First-principles data

With r2SCAN meta-GGA, we obtain for monoclinic Co2ScSi3 (C2/m) a states at the Fermi level per eV per atom of its element (Sc 3d) of 0.37, a states at the Fermi level per eV per atom of its element (Co 3d) of 0.36 and a states at the Fermi level per eV per atom of its element (Si 3p) of 0.12.
Calculations on cubic InNiSb (F-43m) with r2SCAN meta-GGA yield a states at the Fermi level per eV per atom of its element (Ni 3d) of 0.43, a states at the Fermi level per eV per atom of its element (In 5s) of 0.14, a states at the Fermi level per eV per atom of its element (In 5p) of 0.11, a states at the Fermi level per eV per atom of its element (Sb 5s) of 0.059 and a states at the Fermi level per eV per atom of its element (Sb 5p) of 0.23.
Calculations on ZrTiMoRh (P4mm) with r2SCAN meta-GGA yield a states at the Fermi level per eV per atom of its element (Zr 4d) of 0.48, a states at the Fermi level per eV per atom of its element (Ti 3d) of 0.70, a states at the Fermi level per eV per atom of its element (Mo 4d) of 1.19 and a states at the Fermi level per eV per atom of its element (Rh 4d) of 0.58.
Calculations on monoclinic Ga4In7Sr3 (C2/m) with r2SCAN meta-GGA yield a states at the Fermi level per eV per atom of its element (Sr 4d) of 0.30, a states at the Fermi level per eV per atom of its element (In 5s) of 0.10, a states at the Fermi level per eV per atom of its element (In 5p) of 0.24, a states at the Fermi level per eV per atom of its element (Ga 4s) of 0.055 and a states at the Fermi level per eV per atom of its element (Ga 4p) of 0.26.
With r2SCAN meta-GGA, we obtain for cubic NiCoZrSc (F-43m) a states at the Fermi level per eV per atom of its element (Sc 3d) of 0.52, a states at the Fermi level per eV per atom of its element (Zr 4d) of 0.77, a states at the Fermi level per eV per atom of its element (Co 3d) of 0.38 and a states at the Fermi level per eV per atom of its element (Ni 3d) of 0.78.
Calculations on Ti5Bi2 (C2/m) with r2SCAN meta-GGA yield a states at the Fermi level per eV per atom of its element (Ti 3d) of 1.04, a states at the Fermi level per eV per atom of its element (Bi 6s) of 0.018 and a states at the Fermi level per eV per atom of its element (Bi 6p) of 0.089.
With r2SCAN meta-GGA, we obtain for rhombohedral Sc2PTe (R-3m) a states at the Fermi level per eV per atom of its element (Sc 3d) of 0.76, a states at the Fermi level per eV per atom of its element (P 3p) of 0.053, a states at the Fermi level per eV per atom of its element (Te 5s) of 0.005 and a states at the Fermi level per eV per atom of its element (Te 5p) of 0.083.
Calculations on Sr2Ir4Sn3Bi (P-4m2) with r2SCAN meta-GGA yield a states at the Fermi level per eV per atom of its element (Sr 4d) of 0.41, a states at the Fermi level per eV per atom of its element (Ir 5d) of 0.49, a states at the Fermi level per eV per atom of its element (Sn 5s) of 0.050, a states at the Fermi level per eV per atom of its element (Sn 5p) of 0.33, a states at the Fermi level per eV per atom of its element (Bi 6s) of 0.049 and a states at the Fermi level per eV per atom of its element (Bi 6p) of 0.49.